Calculated properties

SrCa₂P₂ (P3̄m1, no. 164) by MS2 -> cell volume V 143.0 Å³, number of atoms in the cell 5
InAlPBr (P4mm, no. 99) by rev-vdW-DF2 -> unit cell volume (4 atoms) 103.6 Å³
ordered Sc₀.₂₅Al₀.₇₅N (R3m, no. 160) by r2SCAN -> unit-cell volume (hexagonal axes) 273.3 Å³, number of atoms in the cell 24, volume per atom 11.39 Å³
Li₂ZrTeO₆ (R3, no. 146) by r²SCAN+rVV10 -> unit cell volume (hexagonal axes) 318.3 Å³, number of formula units Z 3
RbK4I5 (I4/mmm) by r²SCAN+rVV10 -> unit-cell volume 884.2 Å³, number of formula units Z 2
BaZrTe₃ (P6₃/mmc, no. 194) by PBE -> unit-cell volume 349.4 Å³, number of formula units Z 2
BaMgAsH (P4/nmm, no. 129) by BEEF-vdW -> volume of the unit cell (8 atoms) 189.8 Å³
TaW₂SnS₈ (P3m1, no. 156) by rev-vdW-DF2 -> conventional cell volume (Z = 1) 231.5 Å³
ordered K₂PtTe₁.₅Se₀.₅ (Cm, no. 8) by MACE-MPA-0 (machine-learned potential) -> cell volume V 646.3 Å³, number of atoms in the cell 20
Ca₂BiHfO₆ (R3, no. 146) by r2SCAN -> conventional cell volume (hexagonal axes) 419.4 Å³, number of atoms in the cell 30
BaMnO₃ (P6̄m2, no. 187) by r2SCAN -> volume of the unit cell 387.3 Å³, number of atoms in the cell 30
Co₂Rh (I4/mmm, no. 139) by r2SCAN -> unit cell volume (Z = 2) 73.32 Å³
Ni4Zn2AlGe (P4/mmm) by r2SCAN -> unit cell volume (8 atoms) 93.76 Å³, volume per atom 11.72 Å³
AgZnGa (P3m1, no. 156) by HSE06 -> cell volume V (3 atoms) 50.29 Å³
PtSi₂ (Pnnm, no. 58) by r²SCAN-L -> volume of the conventional unit cell 97.13 Å³, number of formula units Z 2
vacancy-ordered double perovskite Cs₂ZrCl₆ by PBE -> unit cell volume 1248 Å³, number of formula units Z 4
CsPaO₃ (Cmcm, no. 63) by r²SCAN+rVV10 -> conventional cell volume (20 atoms) 396.8 Å³
Ir7Rh2 (P-31m) by PET-MAD-S 1.6 (machine-learned potential) -> cell volume V (Z = 1) 127.4 Å³, volume per atom 14.16 Å³
chalcopyrite ZnGeAs2 (I-42d) by r2SCAN -> unit cell volume 360.8 Å³, number of formula units Z 4, volume per atom 22.55 Å³
TiV₂W (Immm, no. 71) by HSE12s -> unit cell volume 117.3 Å³, number of formula units Z 2
MnNiC2O6 (R-3) by PBEsol -> cell volume (hexagonal axes, 30 atoms) 280.4 Å³
VPd2 (Immm) by r2SCAN -> unit-cell volume (Z = 2) 86.52 Å³
Ga2Al4P3As3 (P3m1) by mBEEF -> cell volume (Z = 1) 259.8 Å³
C₈H₆Br₄ (P1̄, no. 2) by r²SCAN+D4 -> volume of the conventional unit cell 265.4 Å³, number of atoms in the cell 18
Sc₂InGa₂N₅ (C2/m, no. 12) by SevenNet-l3i5 (machine-learned potential) -> unit cell volume 224.0 Å³, number of formula units Z 2, volume per atom 11.20 Å³
ZnInGeAs₃ (Cm, no. 8) by r2SCAN -> volume of the unit cell (Z = 2) 293.5 Å³, volume per atom 24.46 Å³
Hf3CN2 (P-3m1) by PBE -> cell volume (Z = 1) 71.87 Å³, volume per atom 11.98 Å³
LaCoAs (I4₁md, no. 109) by PBEsol -> unit cell volume (Z = 4) 235.7 Å³
ordered Cd₀.₅Zn₀.₅Se₀.₅Te₀.₅ (I2₁2₁2₁, no. 24) by HSE06 -> unit cell volume 461.9 Å³, number of atoms in the cell 16
Ti₂Ni (I4/mcm, no. 140) by HSE06 -> volume of the conventional unit cell 175.4 Å³, number of formula units Z 4
InNbO3 (R-3) by rVV10 -> unit cell volume (hexagonal axes) 521.7 Å³, number of formula units Z 6, volume per atom 17.39 Å³
MgRuO₃ (R3̄, no. 148) by MACE-MPA-0 (machine-learned potential) -> cell volume (hexagonal axes, Z = 6) 325.4 Å³